First-principles data

r²SCAN predicts that Sr3ZrTi2O9 [C2/m] has a hole effective mass along [010] of 1.3 mₑ, an effective mass of holes along c* of 2.8 mₑ and a hole effective mass along the a axis of 3.9 mₑ.
r2SCAN+rVV10 gives AlAuCl6K2 [C2] a hole effective mass along the a axis of 2.6 mₑ and a hole effective mass along [010] of 8.9 mₑ.
r2SCAN+rVV10 predicts that C14H8S4 [P-1] has a hole effective mass along a direction 10° from [1−1−1] of 3.0 mₑ and a hole effective mass along a direction 9° from [1−11] of 11 mₑ.
r2SCAN+rVV10 gives C14H16N2O2S [P-1] a hole effective mass m_h* at 8° from [100] of 7.3 mₑ, a hole effective mass m_h* at 11° from the b* axis of 20 mₑ and an effective mass of holes at 10° to the c-axis of 34 mₑ.
r²SCAN gives NbO6Sr2Tl [P21/c] a hole effective mass m_h* at 2° from [100] of 1.7 mₑ, a hole effective mass along [010] of 1.8 mₑ and a m* of holes at 2° from the normal to (001) of 3.5 mₑ.
r2SCAN+rVV10 gives Cu2HgSe2SiTe2 [C2] a m* of holes at 21° from the normal to (001) of 0.15 mₑ, a hole effective mass along [010] of 0.48 mₑ and a hole effective mass m_h* at 21° from [100] of 2.2 mₑ.
r2SCAN+U gives potassium nickel phosphate [R-3] a m_h* (ab plane) of 3.0 mₑ.
r2SCAN+rVV10 predicts that YIn2GaBr6 [R3] has a m_h* (ab plane) of 0.70 mₑ and a m_h* (∥ c) of 4.2 mₑ.
r2SCAN+rVV10 gives GaRbS2 [C2/c] a hole effective mass along the a axis of 1.2 mₑ and a hole effective mass along [010] of 1.2 mₑ.
r²SCAN gives Cm2ReO5 [I4/m] a m_h* (ab plane) of 12 mₑ and a m_h* (∥ c) of 1.9 mₑ.
r2SCAN+rVV10 gives selenium monosulfide [P212121] a hole effective mass along [010] of 0.95 mₑ, a hole effective mass along the a axis of 1.3 mₑ and a m_h* (∥ c) of 7.6 mₑ.
r²SCAN gives β-quartz silica a m_h* (ab plane) of 4.8 mₑ and a m_h* (∥ c) of 2.3 mₑ.
r2SCAN+rVV10 gives PSe [C2/m] a hole effective mass along a direction 25° from [10−1] of 0.50 mₑ, a hole effective mass along [010] of 0.73 mₑ and a hole effective mass along a direction 13° from [101] of 1.4 mₑ.
r2SCAN+rVV10 predicts that PbAcO2Cl [I4mm] has a m_h* (ab plane) of 1.5 mₑ and a m_h* (∥ c) of 1.9 mₑ.
r2SCAN+U predicts that V2F7 [C2/c] has a m* of holes at 19° from the normal to (001) of 17 mₑ and a hole effective mass m_h* at 19° from [100] of 28 mₑ.
r²SCAN gives K2O4OsRb2 [C2/m] a m_h* (18° from a*) of 34 mₑ and a hole effective mass along [010] of 42 mₑ.
r²SCAN gives IInLi2O6 [R3] a m_h* (ab plane) of 5.3 mₑ and a m_h* (∥ c) of 3.9 mₑ.
r²SCAN predicts that BiO2PaSr [I4mm] has a m_h* (ab plane) of 0.29 mₑ and a m_h* (∥ c) of 8.6 mₑ.
r2SCAN+rVV10 gives RbHgBrCl2 [Cmcm] a hole effective mass along the a axis of 0.96 mₑ, a m_h* (∥ c) of 1.4 mₑ and a hole effective mass along [010] of 1.9 mₑ.
r²SCAN predicts that K2BaBe2F8 [R-3m] has a m_h* (ab plane) of 13 mₑ.
r2SCAN+U gives O13P3V3Zn [P21/m] a hole effective mass along [010] of 2.1 mₑ and an effective hole mass m_h parallel to [101] of 39 mₑ.
r2SCAN+U gives MnO3V [Cmcm] a hole effective mass along the a axis of 3.4 mₑ and a m_h* (∥ c) of 4.1 mₑ.
r2SCAN+rVV10 gives AsBa6Br3N2 [C2/m] a hole effective mass along [010] of 2.7 mₑ, a hole effective mass along the a axis of 3.9 mₑ and an effective mass of holes along c* of 11 mₑ.
r2SCAN+rVV10 predicts that AuCs3FH [P21/m] has a hole effective mass along [010] of 1.2 mₑ, a hole effective mass along the a axis of 3.2 mₑ and an effective mass of holes along c* of 34 mₑ.
r²SCAN gives barium titanate [P-3m1] a m_h* (ab plane) of 3.2 mₑ and a m_h* (∥ c) of 22 mₑ.
r²SCAN predicts that CaNOY [P4/mmm] has a m_h* (ab plane) of 0.30 mₑ and a m_h* (∥ c) of 3.4 mₑ.
r2SCAN+U+rVV10 gives Cl8Fe3Li [C2/m] a hole effective mass along the a axis of 2.7 mₑ and a hole effective mass along [010] of 7.8 mₑ.
r2SCAN+rVV10 predicts that ScWReO8 [P3m1] has a m_h* (ab plane) of 4.7 mₑ and a m_h* (∥ c) of 9.0 mₑ.
r2SCAN+U+rVV10 predicts that CoI2O3Sb2 [P-1] has a hole effective mass along a direction 14° from [110] of 0.98 mₑ, a hole effective mass along a direction 24° from [1−10] of 1.1 mₑ and a m* of holes at 14° from the normal to (001) of 8.7 mₑ.
r2SCAN+rVV10 gives Bi(SH)S [Pnma] a hole effective mass along [010] of 0.47 mₑ, a m_h* (∥ c) of 0.99 mₑ and a hole effective mass along the a axis of 2.0 mₑ.
r²SCAN predicts that BaNd2O5Pd [P4/mbm] has a m_h* (ab plane) of 4.7 mₑ and a m_h* (∥ c) of 2.9 mₑ.
r2SCAN+U predicts that GaInNiO4 [Imma] has a hole effective mass along the a axis of 0.76 mₑ and a hole effective mass along [010] of 8.5 mₑ.